compound	space group	functional	remark	result
AgIn3P2Te2	P-4m2	r2SCAN+rVV10	-	elastic shear modulus 20 GPa; Young's modulus 54 GPa
Cu2Si2AsP3	C2	r2SCAN	without LO-TO splitting	maximum zone-center phonon frequency (no LO-TO splitting) 463 cm⁻¹
Sr2Ca6Mn8O23	Pmm2	r2SCAN+U	-	electronic DOS at the Fermi energy 0.070 per eV per atom
Sc3AlN4	Pm-3m	GW (G0W0 from HSE06)	-	calculated band-gap energy 1.79 eV